{"compound": "Au3AgSr4P2Sb2", "space_group": "Imm2", "method": "PET-OMAD-S (machine-learned potential)", "bulk elastic modulus [GPa]": 58}
{"compound": "RhPt4", "space_group": "R-3m", "method": "PET-OMAD-S (machine-learned potential)", "bulk elastic modulus [GPa]": 269}
{"compound": "MgBa2Sb2", "space_group": "Ibam", "method": "r2SCAN+rVV10", "bulk elastic modulus [GPa]": 35}
{"compound": "Ta2NaRbO6", "space_group": "Fm-3m", "method": "MACE-MPA-0+D3(BJ) (machine-learned potential)", "bulk elastic modulus [GPa]": 188}
{"compound": "D019 GaTi3", "method": "r²SCAN", "bulk elastic modulus [GPa]": 125}
{"compound": "Ga2Nb5C3", "space_group": "R-3m", "method": "PET-OMat-S (machine-learned potential)", "bulk elastic modulus [GPa]": 186}
{"compound": "FeCo4", "space_group": "I4/m", "method": "r²SCAN", "bulk elastic modulus [GPa]": 202}
{"compound": "AgCu5Pt2", "space_group": "I4/mmm", "method": "GGA-PBEsol", "bulk elastic modulus [GPa]": 189}
{"compound": "ZrHfCa2O6", "space_group": "P21/c", "method": "r²SCAN", "bulk elastic modulus [GPa]": 167}
{"compound": "CuCs2P", "space_group": "Cmcm", "method": "r2SCAN+rVV10", "bulk elastic modulus [GPa]": 22}
{"compound": "2H-SnS2", "space_group": "P-3m1", "method": "r2SCAN+rVV10", "bulk elastic modulus [GPa]": 36, "lab value": "bulk modulus 29 GPa (berndtite, single crystal, isothermal, linear P-V fit to 5 GPa, static compression)"}
{"compound": "Al6GaAg2", "space_group": "Immm", "method": "r²SCAN", "bulk elastic modulus [GPa]": 87}
{"compound": "Cu2AgI4", "space_group": "I-4", "method": "PET-OMat-S (machine-learned potential)", "bulk elastic modulus [GPa]": 16}
{"compound": "Au5Mg3", "space_group": "P4/mmm", "method": "r²SCAN", "bulk elastic modulus [GPa]": 104}
{"compound": "Rh2GeSi", "space_group": "P21/m", "method": "r²SCAN", "bulk elastic modulus [GPa]": 187}
{"compound": "MnZnSiO5", "space_group": "P-1", "method": "r2SCAN+U", "bulk elastic modulus [GPa]": 136}
{"compound": "eskolaite (Cr2O3)", "method": "r²SCAN", "bulk elastic modulus [GPa]": 234, "lab value": "bulk modulus 232.5 GPa"}
{"compound": "AlNi2Mo", "space_group": "P4/mmm", "method": "GGA-PBEsol", "bulk elastic modulus [GPa]": 215}
{"compound": "ZnCu2Hf", "space_group": "P63/mmc", "method": "r²SCAN", "bulk elastic modulus [GPa]": 143}
{"compound": "Pd9In2Ga", "space_group": "P4/mmm", "method": "r²SCAN", "bulk elastic modulus [GPa]": 165}
{"compound": "Sc2ZrOs2Cd", "space_group": "P4/mmm", "method": "r²SCAN", "bulk elastic modulus [GPa]": 121}
{"compound": "Rh2Te3O9", "space_group": "P63/m", "method": "r²SCAN", "bulk elastic modulus [GPa]": 35}
{"compound": "NbCoNi4", "space_group": "F-43m", "method": "r²SCAN", "bulk elastic modulus [GPa]": 223}
{"compound": "AlScSi", "space_group": "Cmcm", "method": "GGA-PBEsol", "bulk elastic modulus [GPa]": 93}